DFT results

crystal, symmetry, system, method, remark, result
Fe2CoAl2Ga2, "Fmmm, #69", (001) in-plane biaxial strain of -4.5%, PBEsol+DMFT, -, electronic heat capacity coefficient γ 7.252 mJ/(mol K²)
ZrTiFe2, "Fm-3m, #225", -, r²SCAN, -, energy above hull 105 meV/atom; cohesive energy 5.01 eV/atom; states at Fermi level 0.73 per eV per atom; unenhanced Sommerfeld coefficient 6.92 mJ/(mol K²); density 6.86 g/cm³
RbK3Pd2P2, "Pm, #6", -, r2SCAN+rVV10, -, energy above hull 4 meV/atom; cohesive energy 2.91 eV/atom; states at Fermi level 0.28 per eV per atom; unenhanced Sommerfeld coefficient 5.36 mJ/(mol K²); density 3.74 g/cm³
Sr2ZnGa, "Fm-3m, #225", -, r²SCAN, -, energy above hull 63 meV/atom; cohesive energy 2.27 eV/atom; states at Fermi level 0.77 per eV per atom; unenhanced Sommerfeld coefficient 7.24 mJ/(mol K²); density 4.41 g/cm³
BaNi2As2, "I4/mmm, #139", same cell size and shape as BaRu2As2, PBEsol+DMFT, -, electronic heat capacity coefficient γ 10.480 mJ/(mol K²)
Hf2TiO6, "Pbcn, #60", -, "r2SCAN, harmonic", -, ratio of the lowest phonon gap's upper edge to its lower (1 if there is no gap) by r2SCAN 1.01; zero-point energy by r2SCAN 68.6 meV per atom; vibrational entropy at 298 K by r2SCAN 170.1 J/(mol K)
Ir2Ga3, "P-3m1, #164", -, r²SCAN, -, energy above hull 86 meV/atom; cohesive energy 4.97 eV/atom; states at Fermi level 0.55 per eV per atom; unenhanced Sommerfeld coefficient 6.50 mJ/(mol K²); density 12.53 g/cm³; formation energy with spin-orbit coupling -0.399 eV/atom
VCrFe6, "Pm-3, #200", -, r²SCAN, -, energy above hull 101 meV/atom; cohesive energy 4.49 eV/atom; states at Fermi level 0.57 per eV per atom; unenhanced Sommerfeld coefficient 10.80 mJ/(mol K²); density 7.44 g/cm³
Au3Zn with silver occupying 10 out of 24 gold sites and bismuth occupying 2 out of 8 zinc sites, -, -, r²SCAN, it fails the test of stability, volume change on forming from the elements -1.42 %; heat of formation -0.0884 eV/atom; energy above competing phases 0.015 eV/atom
La2B3C2, "Cmmm, #65", -, r²SCAN, -, energy above hull 45 meV/atom; cohesive energy 6.43 eV/atom; states at Fermi level 0.35 per eV per atom; unenhanced Sommerfeld coefficient 5.74 mJ/(mol K²); density 5.63 g/cm³
PtCu4Au2, "I4/mmm, #139", -, r²SCAN, -, energy above hull 91 meV/atom; cohesive energy 4.04 eV/atom; states at Fermi level 0.31 per eV per atom; unenhanced Sommerfeld coefficient 5.11 mJ/(mol K²); density 13.17 g/cm³; formation energy with spin-orbit coupling -0.025 eV/atom
CoAuIn, P3m1, "(11-20) surface, 4.4 Å film", PBEsol+DMFT, -, electronic heat capacity coefficient γ 45.30 mJ/(mol K²)
Ho(SH)S, "P21/m, #11", -, "r2SCAN, harmonic", -, ratio of the lowest phonon gap's upper edge to its lower (1 if there is no gap) by r2SCAN 4.36; zero-point energy by r2SCAN 81.7 meV per atom; vibrational entropy at 298 K by r2SCAN 104.8 J/(mol K)
Sc2S5, "Imm2, #44", -, "PET-MAD, harmonic, on a structure that the potential relaxed and DFT didn't", -, ratio of the lowest phonon gap's upper edge to its lower (1 if there is no gap) by a learned potential 1.15; zero-point energy by a learned potential 41.3 meV per atom; vibrational entropy at 298 K by a learned potential 191.1 J/(mol K)
Ti5Pd4P4, "I4/m, #87", -, r²SCAN, -, energy above hull 16 meV/atom; cohesive energy 5.13 eV/atom; states at Fermi level 0.58 per eV per atom; unenhanced Sommerfeld coefficient 17.8 mJ/(mol K²); density 6.96 g/cm³
Si0.95Al0.05OxNy glass (N/(N+O) = 0.5), -, -, r2SCAN+rVV10, a learned potential made the glass, vibrational entropy at 300 K 1.38 k_B per atom; zero-point energy 108 meV/atom
HgSnS3, "Cmc21, #36", -, "r2SCAN+rVV10, harmonic, at constant volume", -, harmonic heat capacity at 298 K by r2SCAN 115.0 J/(mol K)
Mg4Co7Sb6, "Im-3m, #229", -, r²SCAN, -, energy above hull 190 meV/atom; cohesive energy 3.30 eV/atom; states at Fermi level 0.24 per eV per atom; unenhanced Sommerfeld coefficient 9.7 mJ/(mol K²); density 7.37 g/cm³; formation energy with spin-orbit coupling -0.048 eV/atom
NiPt2Cu3, Pmmm, -, PBEsol+DMFT, -, electronic heat capacity coefficient γ 24.258 mJ/(mol K²)
Fe2Co2Al3Si, P4/mmm, +2% uniaxial strain along [001], PBEsol+DMFT, -, electronic heat capacity coefficient γ 30.336 mJ/(mol K²)
B78N22 glass (mass density 2.094 g cm⁻³), -, -, r2SCAN+rVV10, a learned potential made the glass; the alloy has partly unmixed, vibrational entropy at 300 K 0.921 k_B per atom; zero-point energy 130 meV/atom
K2MgZr2Se6, "C2/m, #12", -, r2SCAN+rVV10, -, isochoric heat capacity (50 K) 99 J/(mol K); isochoric heat capacity (100 K) 195 J/(mol K); isochoric heat capacity (200 K) 250 J/(mol K); isochoric heat capacity (298 K) 263 J/(mol K); isochoric heat capacity (600 K) 272 J/(mol K); isochoric heat capacity (1000 K) 273 J/(mol K)
YTiN2, "R-3m, #166", -, r²SCAN, -, energy above hull 120 meV/atom; cohesive energy 6.43 eV/atom; states at Fermi level 0.33 per eV per atom; unenhanced Sommerfeld coefficient 3.08 mJ/(mol K²); density 5.83 g/cm³
Ti2AuAl3, P63/mmc, -, r²SCAN, -, energy above hull 0.0 meV/atom; cohesive energy 4.44 eV/atom; states at Fermi level 0.61 per eV per atom; unenhanced Sommerfeld coefficient 8.70 mJ/(mol K²); density 6.45 g/cm³; formation energy with spin-orbit coupling -0.531 eV/atom
vacancy-ordered double perovskite Rb2TiCl6, Fm-3m, -, r2SCAN+rVV10, -, isochoric heat capacity (50 K) 91.8 J/(mol K); isochoric heat capacity (100 K) 153.0 J/(mol K); isochoric heat capacity (200 K) 198.0 J/(mol K); isochoric heat capacity (298 K) 211.5 J/(mol K); isochoric heat capacity (600 K) 221.4 J/(mol K); isochoric heat capacity (1000 K) 223.2 J/(mol K)
La4In3Ga, "P4/mmm, #123", -, r²SCAN, -, energy above hull 35 meV/atom; cohesive energy 3.85 eV/atom; states at Fermi level 0.42 per eV per atom; unenhanced Sommerfeld coefficient 7.92 mJ/(mol K²); density 6.73 g/cm³
Sc6NiGa5, Cmmm, -, r²SCAN, -, energy above hull 62 meV/atom; cohesive energy 4.19 eV/atom; states at Fermi level 0.48 per eV per atom; unenhanced Sommerfeld coefficient 13.6 mJ/(mol K²); density 5.15 g/cm³
Ta4TiAl3, "Fmmm, #69", -, PBEsol+DMFT, -, electronic heat capacity coefficient γ 19.712 mJ/(mol K²)
La(CO3)(OH), P212121, -, r²SCAN, -, isochoric heat capacity (50 K) 21.7 J/(mol K); isochoric heat capacity (100 K) 53.9 J/(mol K); isochoric heat capacity (200 K) 88.9 J/(mol K); isochoric heat capacity (298 K) 108.5 J/(mol K); isochoric heat capacity (600 K) 140.7 J/(mol K); isochoric heat capacity (1000 K) 156.1 J/(mol K)
ScAg2, "I4/mmm, #139", -, "r2SCAN, harmonic, at constant volume", -, harmonic heat capacity at 298 K by r2SCAN 71.7 J/(mol K)
Mg3PdCu2In3, "P-62m, #189", -, r²SCAN, -, energy above hull 65 meV/atom; cohesive energy 2.90 eV/atom; states at Fermi level 0.32 per eV per atom; unenhanced Sommerfeld coefficient 6.75 mJ/(mol K²); density 6.61 g/cm³
ScTaCoRu, "P4mm, #99", -, r²SCAN, -, energy above hull 21 meV/atom; cohesive energy 6.21 eV/atom; states at Fermi level 0.50 per eV per atom; unenhanced Sommerfeld coefficient 4.68 mJ/(mol K²); density 10.25 g/cm³; formation energy with spin-orbit coupling -0.461 eV/atom